Calculated properties

At the G0W0 from r2SCAN, with spin-orbit coupling where it matters, at 300 K level, B2S4Zn [I-4] shows a hole DOS effective mass (G0W0) of 1.82 m₀.